DFT results

When a NiSi/ZnSe(110) Schottky contact is calculated with r2SCAN with HSE06 band edges (remark: this method failed a lab check: a barrier's change between two contacts on one III–V crystal; this method failed a lab check: a barrier's change between two nitrides or other such compounds on Si or Ge), the electron barrier is 0.869 eV and the hole barrier is 1.42 eV.

We ran r2SCAN+rVV10 with HSE06 band edges on P4/mmm TaRu(110) on Pc Ag2ZnSiO4(010) (remark: this method failed a lab check: a barrier's change between two metals on one substrate) and found that its electron barrier is 0.04 eV and its hole barrier is 2.14 eV.

When a Ta5As4/ZnO(10-10) Schottky contact is calculated with r2SCAN with HSE06 band edges (remark: this method failed its lab check), the electron barrier is -0.06 eV and the hole barrier is 2.55 eV.

When ZrO2-terminated BaZrO3(001) with a NiAl(110) overlayer is calculated with r2SCAN+rVV10 with HSE06 band edges, the electron barrier is 1.38 eV.

We ran r2SCAN+rVV10 with HSE06 band edges on orthorhombic ZrPtGe(001) on top of rhombohedral TlErS2(0001) (remark: this method failed a lab check: a barrier's change between two metals on one substrate; 4f levels left out) and found that its electron barrier is 0.61 eV and its hole barrier is 1.20 eV.

We ran r2SCAN+rVV10 with HSE06 band edges on hexagonal Hf2S(0001) on top of cubic SrTe(100), fit 2 (remark: this method failed a lab check: a barrier's change between two metals on one substrate) and found that its electron barrier is 0.160 eV and its hole barrier is 2.04 eV.

When a TiRh3/InAlP2(001) Schottky contact is calculated with r2SCAN with HSE06 band edges (remark: this method failed its lab check), the electron barrier is 1.02 eV and the hole barrier is 1.21 eV.

When Pnma Ni2Si(001) on Cmc21 Mg2PN3(100) is calculated with r2SCAN+rVV10 with HSE06 band edges (remark: this method failed a lab check: a barrier's change between two metals on one substrate), the electron barrier is 3.12 eV and the hole barrier is 2.03 eV.

When cubic Ba3SnO(111) on top of β-ZrMo2O8(20-1) is calculated with r2SCAN+rVV10 with HSE06 band edges (remark: this method failed a lab check: a barrier's change between two metals on one substrate), the electron barrier is 0.38 eV and the hole barrier is 3.95 eV.

When LaInO3(100) with a Pt(111) overlayer is calculated with r2SCAN+rVV10 with HSE06 band edges, the electron barrier is 2.36 eV.

We ran r2SCAN+rVV10 with HSE06 band edges on single-layer antimonene in contact with Bi(0001) (remark: this method failed a lab check: a barrier's change between two contacts, against spectra) and found that its electron barrier is 0.537 eV and its hole barrier is 0.933 eV.

We ran r2SCAN with hybrid band edges on InAlAs2 covered by amorphous Si0.9Al0.1O1.95 (remark: a learned potential made the glass; this method failed its lab check) and found that its electron barrier is 3.741 eV and its hole barrier is 4.214 eV.